Simulation summary

Task: estimate the r2SCAN+rVV10 result for cubic ZrN (100) covered by polar orthorhombic ZrO2 (100) (remark: carriers leaked into the film; an idealized interface; this method failed its lab check).
Answer: inverse interface capacitance with frozen ions -1.9 m²/F and added equivalent oxide thickness with frozen ions -0.7 Å

Q: What does r2SCAN+rVV10 give for body-centered cubic Mo (110) covered by orthorhombic perovskite YScO3 (100) (remark: an idealized interface; this method failed its lab check)?
A: The inverse interface capacitance with frozen ions is -1.6 m²/F and the added equivalent oxide thickness with frozen ions is -0.6 Å.

Q: What does r2SCAN+rVV10 give for 1L-MoS2 covered by TiO2 (112) (I4_1/amd) (remark: an idealized interface; this method failed its lab check)?
A: The inverse interface capacitance with frozen ions is 14.3 m²/F and the added equivalent oxide thickness with frozen ions is 4.9 Å.

Q: What does r2SCAN+rVV10 give for Pnma CaZrO3(010) on Fm-3m Cu(100) (remark: an idealized interface; this method failed its lab check)?
A: The inverse interface capacitance with frozen ions is -0.9 m²/F and the added equivalent oxide thickness with frozen ions is -0.3 Å.